Computed values

* CaNi2O3(O2) (Pmmn), (021) facet, terminated by 2 O over O, from the bulk band edges: r²SCAN VBM depth below vacuum 5.64 eV
* Ba2P7Cl (P21/m), (100) surface, ending in Cl over Ba and 2 P, from the bulk band edges: r2SCAN+rVV10 VBM depth below vacuum 4.87 eV